Simulation summary

At the r2SCAN level, BaRh2In2 (P4/nmm, No. 129) shows a principal component of the electric field gradient at the barium site of -1.80 ×10²¹ V/m², an electric field gradient asymmetry η at the barium nucleus of 0.00, a magnitude of CQ(Ba) of 10.3 MHz and a max. NQR freq. (Ba) of 5.15 MHz.